Simulation summary

amorphous BScO3 on 4H-SiC by DFT (r2SCAN) (remark: a learned potential made the glass) → insulator density 2.600 g/cm³, insulator's optical permittivity 2.929